Calculated properties

crystal, space group, method, remark, result
GeSi5, "Imm2, orthorhombic", DFT-PBEsol, -, unit cell volume (Z = 2) 246.6 Å³; volume per atom 20.55 Å³
Co3CuNi2W2, "C2, monoclinic", SevenNet-0 (machine-learned potential), doubtful: it relaxed to a cell whose proportions differ from the given one's by over 8%, unit cell volume (Z = 2) 194.7 Å³
AlNaO2, "P4_12_12, tetragonal", DFT-PBEsol, -, unit cell volume 201.5 Å³; number of formula units Z 4; volume per atom 12.59 Å³
Ca2Mn3O8, "C2/m, monoclinic", DFT-HSE06, not the ground state, unit cell volume 297.1 Å³; number of atoms in the cell 26
AlY2Zn, "P4/mmm, tetragonal", PET-OMat-S (machine-learned potential), -, unit cell volume (4 atoms) 92.69 Å³
TiSi4C5, I-4m2, GFN1-xTB (tight binding), -, unit cell volume 226.0 Å³; number of formula units Z 2; volume per atom 11.30 Å³
BaSiZn, "P6_3/mmc, hexagonal", DFT-PBEsol, -, unit cell volume (6 atoms) 155.1 Å³
ZrMo2Cr, P2/m, DFT (LDA), -, unit cell volume (4 atoms) 60.70 Å³; volume per atom 15.17 Å³
AlGaIn4N6, "P3m1, trigonal", DFT-r2SCAN, -, unit cell volume (Z = 1) 168.0 Å³
Ag2Br4InNa, "P2/m, monoclinic", DFT-r2SCAN, -, unit cell volume 221.2 Å³; number of atoms in the cell 8
F6GeSr, "Fm-3m, cubic", r2SCAN+SOC, -, unit cell volume 595.0 Å³; number of atoms in the cell 32
Ce3Ga, "Pm-3m, cubic", SevenNet-l3i5 (machine-learned potential), -, unit cell volume (Z = 1) 101.0 Å³
CaYMn2O6, Pmc21, DFT-r2SCAN, -, unit cell volume (20 atoms) 214.6 Å³
Ag2AlGaS4, "I-4, tetragonal", DFT-r2SCAN, -, unit cell volume (16 atoms) 341.2 Å³
NiPtRu2, "P2/m, monoclinic", MACE-MPA-0 (machine-learned potential), -, unit cell volume (Z = 1) 54.86 Å³; volume per atom 13.72 Å³
Cu2NiS8Ti3, "R-3m, rhombohedral", CHGNet 0.3.0 (machine-learned potential), -, unit cell volume (hexagonal axes) 733.5 Å³; number of formula units Z 3
La3Mg, "Pm-3m, cubic", DFT-PBE, -, unit cell volume (4 atoms) 140.2 Å³
Ag3O3Te, "R-3, rhombohedral", DFT-r2SCAN, -, "unit cell volume (hexagonal axes, Z = 6) 1043 Å³"
3R beta-CuCNS, R3m, DFT-PBEsol, -, "unit cell volume (hexagonal axes, Z = 3) 199.2 Å³; volume per atom 16.60 Å³"
wurtzite-derived orthorhombic N2SnZn, "Pna2_1, orthorhombic", PET-MAD-S 1.6 (machine-learned potential), -, unit cell volume (Z = 4) 215.5 Å³; volume per atom 13.47 Å³
Al3As5In3P, "P3m1, trigonal", DFT (LDA), -, unit cell volume (12 atoms) 293.5 Å³; volume per atom 24.46 Å³
HTe4V5, "I4/m, tetragonal", DFT-PBEsol, -, unit cell volume 355.2 Å³; number of atoms in the cell 20
RuPtNi2Si4, Pm, DFT-PBEsol, -, unit cell volume 104.2 Å³; number of atoms in the cell 8
S4SnZr, "I-4, tetragonal", PET-OMat-S (machine-learned potential), -, unit cell volume 381.3 Å³; number of atoms in the cell 12; volume per atom 31.77 Å³
Ca3Ir4Si4, "Immm, orthorhombic", DFT-r2SCAN, -, unit cell volume 407.0 Å³; number of atoms in the cell 22
NaNdO12Sr2Ti4, "P-42m, tetragonal", r2SCAN+rVV10, -, unit cell volume 231.0 Å³; number of atoms in the cell 20; volume per atom 11.55 Å³
MgS3Se3Zn5, "Pm, monoclinic", DFT-PBEsol, -, unit cell volume 255.8 Å³; number of formula units Z 1
Sn, "Pm-3m, cubic", GFN1-xTB (tight binding), -, unit cell volume (1 atom) 24.38 Å³; volume per atom 24.38 Å³
BrSbZn2, "R-3m, rhombohedral", DFT-PBE, -, "unit cell volume (hexagonal axes, 12 atoms) 292.0 Å³"
Zr4NiSi4, C2/m, DFT-PBEsol, -, unit cell volume (18 atoms) 294.6 Å³; volume per atom 16.36 Å³
GaHf2Pt, "Pmmm, orthorhombic", MACE-MPA-0 (machine-learned potential), -, unit cell volume 72.81 Å³; number of formula units Z 1
Hf2IrO8W, "Cmm2, orthorhombic", DFT-r2SCAN, -, unit cell volume (Z = 2) 284.0 Å³